Computed values

Calculations on tetragonal potassium niobate with HSE yield a lowest optical phonon at the zone centre (negative if imaginary) of -124.9 cm⁻¹. With GGA-PBEsol, we obtain for In4Ga3As4Sb3 [R3m] (at 8 GPa) (remark: doubtful: the gap is so narrow that the bands may be inverted) a hole mass (harmonic mean over directions) of 0.065 m_e.